Y16Mo15O48Se (space group P-1), (011) surface by r²SCAN+U → γ$_{surf}$ 1.4 J/m²
Sr$_2$CuGa$_7$ (space group P$\bar{4}$m2, No. 115) by r2SCAN → reflectivity (450 nm) 57 %, reflectivity (550 nm) 60 %, reflectivity (633 nm) 56 %, reflectivity (650 nm) 56 %
Sr$_3$SnS (space group Pm$\bar{3}$m, No. 221) by HSE06 → theoretical electronic band gap 0.4 eV
C2H8IN (space group C2/m) by mTASK → CBM effective mass 0.88 m_0
PbFeO3 (space group Pm-3m) by PBEsol+DMFT → maximum long-time d-shell magnetic moment in the paramagnetic phase 3.760 Bohr magnetons, highest instantaneous on-site magnetic moment of the d electrons 3.925 Bohr magnetons
ordered Mg$_{0.8}$Zn$_{0.2}$Te (space group R3m, No. 160) by r2SCAN → lowest ω$_{opt}$(Γ) (< 0 if imaginary) 25.90 cm⁻¹, average electronic part of the relative permittivity 5.488, directionally averaged long-wavelength refractive index 2.343, birefringence (n$_e$ − n$_o$) -0.041
Co$_2$ZnSi (space group P4/mmm, No. 123) by PBEsol+DMFT → maximum long-time d-shell magnetic moment in the paramagnetic phase 0.163 Bohr magnetons, highest instantaneous on-site magnetic moment of the d electrons 1.311 Bohr magnetons, quasiparticle mass renormalisation 1.430
MgZn$_5$O$_6$ (space group P3m1, No. 156) by r2SCAN → total (electronic + ionic) dielectric constant 8
Ag$_2$CO$_3$ (space group P2$_1$/m, No. 11) by r2SCAN → per-atom electron population of the occupied Ag(4d) states 9.8, mean energy of the filled silver 4d states measured from the valence band edge -2.96 eV, per-atom electron population of the occupied C(2p) states 1.4, mean energy of the filled carbon 2p states measured from the valence band edge -7.56 eV, per-atom electron population of the occupied O(2p) states 4.8, mean energy of the filled oxygen 2p states measured from the valence band edge -4.88 eV
SrMg$_5$Pd (space group Cmcm, No. 63) by r2SCAN → V/N 24 A^3/atom
Ti$_4$CrBi$_2$ (space group I4/mcm, No. 140) by r2SCAN → heat of formation -0.2 eV/atom
Bi2TeF4 (space group R-3m), (10-17) surface by r2SCAN → surface IP 5.4 eV